Simulation summary

Calculations on Be₃ZnS₂Te₂ (space group R3m, no. 160) with PET-OMat-S+D3(BJ) (machine-learned potential) yield a bulk modulus K of 72 GPa.
Calculations on Cs₂NaTaS₄ (space group Fddd, no. 70) with HSE06 yield a calculated band-gap energy of 3.83 eV.
With r²SCAN, we obtain for EuSeO₃ (space group P2₁/m, no. 11) a calculated density of 6.23 g/cm³, an E_coh of 4.64 eV/atom and a total density of states (TDOS) at EF of 0.13 per eV per atom.
With r²SCAN, we obtain for Zr₃AsSe₃ (space group P3m1, no. 156) a calculated density of 5.98 g/cm³, a signed distance to the hull of all other phases (positive above) of 83 meV per atom, an E_coh of 5.36 eV/atom and a total density of states (TDOS) at EF of 0.64 per eV per atom.
Calculations on TiB₄ (space group Immm, no. 71) with PBE yield a calculated density of 3.52 g/cm³, a signed distance to the hull of all other phases (positive above) of 403 meV per atom, an E_coh of 6.29 eV/atom and a total density of states (TDOS) at EF of 0.24 per eV per atom.
With the learned potential PET-OMATPES, at its own relaxed structure and not DFT's, we obtain for BaMnOsO₆ (space group Imma, no. 74) a V0 (MLIP-relaxed structure) of 13.32 Å³ per atom, an E_f (MLIP energies, MLIP-relaxed geometries) of -1.853 eV/atom and an energy relative to competing phases from a machine-learning potential at its own optimized geometries of 68 meV per atom.
With r²SCAN, we obtain for Ca₂Pt₂Cd (space group Immm, no. 71) a magnetic moment of 0.00 Bohr magnetons per atom.
Calculations on EuPt₃In (space group R3̄m, no. 166) with PBE yield a highest magnetic moment on any atom of 6.53 μ_B, a magnetisation μ0M of 0.00 T, a Fermi-level spin polarization magnitude of 0.0 % and an energy of the lowest non-ferromagnetic order relative to the ferromagnetic state of -1 meV per magnetic atom.
With PBE+D2, we obtain for cubic BAs (space group F-43m) (+2.4% biaxial strain in the (111) plane, other dimensions held) a directionally averaged hole effective mass (harmonic mean) of 0.231 m_0, a strain energy per atom of 16.87 meV per atom and an avg. in-plane stress (+ = tension) of 7.966 GPa.
With PBEsol, we obtain for PtTe (space group R3̄m, no. 166) an electrical resistivity at 300 K of 12.5 μΩ-cm.
In the lab, Cu2SiTe3 (cubic or tetragonal) shows a density of 5.47 g/cm³ (300 K). With r²SCAN, we obtain for Cu₂SiTe₃ (space group C222₁, no. 20) a calculated density of 5.73 g/cm³, a signed distance to the hull of all other phases (positive above) of 27 meV per atom and an E_coh of 3.31 eV/atom.
Calculations on AlB2-type YB₂ (at 3 GPa) with BLYP yield a near-Fermi-level density of states (DOS, window half-width ≈ 0.2 eV) of 0.321 states/eV per atom, a mean magnitude of the group velocity on the Fermi surface of 5.909 10⁵ m/s, a directionally averaged bare plasma frequency of 5.023 eV, a bare in-plane plasma frequency ωp,ab of 5.189 eV, a free-carrier plasma energy in the c direction of 4.675 eV and an orientationally averaged ρλ figure of merit of 12.06 10⁻¹⁶ Ω m².
Calculations on a sheet of WSTe (space group R3m) (2 layers) with PBE+D3(BJ) yield a cleavage energy of 0.80 J m-2.
Calculations on Sr2MgO2Cl2 (space group I4/mmm) with r2SCAN+rVV10 yield a calculated density of 4.06 g/cm³, a signed distance to the hull of all other phases (positive above) of 23 meV per atom and an E_coh of 5.00 eV/atom.
Calculations on ReMnSi (space group Pnma) with PBEsol with spin-orbit coupling, self-consistent yield a MAE per unit volume K from self-consistent PBEsol calculations of 6.67 MJ/m³ and a magnetic anisotropy energy per magnetic site calculated self-consistently with PBEsol of 1.725 meV.
Calculations on MgAu2Sn3 (space group P-4m2) with r²SCAN yield a formation energy per atom of -0.26 eV/atom.
With LDA, we obtain for Ti₂InC MAX phase a near-Fermi-level density of states (DOS, window half-width ≈ 0.2 eV) of 0.308 states/eV per atom.
With r2SCAN, of the electrons alone, at long wavelengths, we obtain for Pb2GeS4 (space group P21/c) a n_max − n_min of 0.212 and a refractive index of 2.746.
With r2SCAN+D3(BJ), we obtain for a sheet of MgCl2 (space group Pmma) (1 layer) an electron effective mass of 0.40 m_0.
With PBE-D3, we obtain for CHA zeolite SiO₂ containing 0 –CF₂– linkages a bulk modulus of 55.6 GPa, an ε(0) of 2.90 and a H₂O binding strength of 27.0 kJ/mol.
Calculations on RbAg₃S₂ (space group C2/m, no. 12) with r²SCAN yield a calculated density of 5.64 g/cm³, a signed distance to the hull of all other phases (positive above) of 9 meV per atom and an E_coh of 3.04 eV/atom.
Calculations on Zr₃Be₃Si₂B (space group P6̄2m, no. 189) with r²SCAN yield a formation energy per atom of -0.74 eV/atom.
With PBE, we obtain for HoCoGa₅ (space group P4/mmm, no. 123) a formation energy per atom of -0.46 eV/atom.
Calculations on VBr4 (space group Cmc21) with r2SCAN+U+rVV10 (remark: the magnetic order is undecided) yield a highest magnetic moment on any atom of 1.00 μ_B, a magnetisation μ0M of 0.07 T and an energy of the lowest non-ferromagnetic order relative to the ferromagnetic state of 0.2 meV per magnetic atom.
Calculations on TiCoRuGe (space group F-43m) with r²SCAN yield a highest magnetic moment on any atom of 1.33 μ_B, a magnetisation μ0M of 0.00 T, a Fermi-level spin polarization magnitude of 0.0 % and an energy of the lowest non-ferromagnetic order relative to the ferromagnetic state of -34 meV per magnetic atom.
With r2SCAN+rVV10, we obtain for ScGeS₃ (space group R3̄, no. 148) a maximum zone-center phonon frequency without the nonanalytic correction of 385 cm^-1, a position of the strongest Raman peak of 305 cm^-1, a Raman efficiency of the most intense line above 50 cm⁻¹ of 3262.2 10⁻⁹ per cm and steradian, a total Raman efficiency S_tot for shifts above 50 cm⁻¹ without LO lines of 8214.7 10⁻⁹ per cm and steradian and an area of the strongest Raman peak normalized to the total area above 50 cm⁻¹ (LO phonons omitted) of 40 %.
Calculations on Ca3PCl3 (space group Pm-3m) (+3% biaxial strain in the (001) plane) with LDA yield a strain energy per atom of 15.82 meV per atom and an avg. in-plane stress (+ = tension) of 3.161 GPa.
Calculations on Ni4Al3Si (space group Im-3m) with r²SCAN yield a calculated density of 6.24 g/cm³, a signed distance to the hull of all other phases (positive above) of 14 meV per atom, an E_coh of 4.87 eV/atom and a total density of states (TDOS) at EF of 0.32 per eV per atom.
Calculations on CaMg₂Sb₂ (space group P3̄m1, no. 164) (at 3 GPa) with GW (G₀W₀@PBE) yield a calculated smallest valence-to-conduction band gap at the same k-point of 2.071 eV.
Calculations on TaTiC₂ (space group P4/mmm, no. 123) with PBEsol yield a calculated density of 10.02 g/cm³, an average nearest-neighbor distance of 2.183 angstrom, a cell parameter a of 3.099 angstrom, a unit cell dimension c of 4.366 angstrom and a ⟨d⟩ from the Ti site to its 6 NNs of 2.188 angstrom.
Calculations on TaNbMo2Se8 (space group Pmm2) with optB88-vdW yield a V/N of 22.4 Å³ per atom.
With a learned potential, on slabs that it relaxed and DFT didn't, we obtain for CaZnOSe (space group P6₃mc, no. 186) (face: (1 0 4)) an area-weighted surface energy of the Wulff shape (MLIP-relaxed slabs, no DFT relaxation) of 0.80 J m-2, a percentage area of the dominant form in the equilibrium habit, from slabs optimised with a machine-learned interatomic potential and not DFT of 65 %, a flatness of the Wulff construction from slabs optimized with a machine-learned interatomic potential and not with DFT of 1, an equilibrium crystal shape (ECS) elongation from MLFF-relaxed slabs without DFT relaxation of 2.18, a Wulff particle sphericity Ψ (surface slabs relaxed by a machine-learning force field, not DFT) of 0.87 and a proportion of the equilibrium habit covered by {104} faces, based on MLP-relaxed slabs without DFT re-relaxation of 4 %.